ordered Hf0.5Ti0.5As0.5Sb0.5 (P3m1, #156), P3m1 chemical order, 12% hetero-pairs
functional: r2SCAN-L
remark: doubtful: it includes the strain energy of another functional's geometry
energy relative to the P63mc order: -51.05 meV/atom